DFT results

- rhombohedral BaMgPdGa (space group R3m): r2SCAN meta-GGA ΔE$_f$ -0.49 eV per atom
- monoclinic Sc$_5$TeSe$_5$ (space group C2/m): r2SCAN meta-GGA average Bader volume of Sc 11.4 Å³, average Bader volume of Te 34.5 Å³, average Bader volume of Se 32.1 Å³
- Sc4HfAg3 (space group P4/mmm), (101) surface, ending in Ag over Sc and Ag and, on the other side, ending in Sc over Ag: r2SCAN meta-GGA mean surface excess energy per unit area 1.48 J/m^2, half the trace of the mean surface stress tensor (tensile positive) 1.4 N/m
- hexagonal MgCu$_2$ (space group P6$_3$/mmc), (20$\bar{2}$3) facet: r2SCAN meta-GGA surface energy 1.44 J/m^2
- orthorhombic TlHg$_3$As$_2$Cl$_3$ (space group Pbcm): HSE06 hybrid DFT computed E$_g$^dir 2.06 eV, computed band-gap energy (incl. SOC) 1.98 eV, computed direct band gap with SOC 2.12 eV
- Co5Rh2 (space group C2/c): r2SCAN meta-GGA net magnetic moment μ 1.60 Bohr magnetons per atom
- monoclinic LiPbB$_5$O$_{10}$ (space group P2$_1$/c): r2SCAN meta-GGA computed band gap 0.86 eV
- rhombohedral Sc$_3$S$_2$ (space group R$\bar{3}$m), (0001) facet, Sc-terminated, with S, Sc and S beneath: r2SCAN meta-GGA workfunction 3.97 eV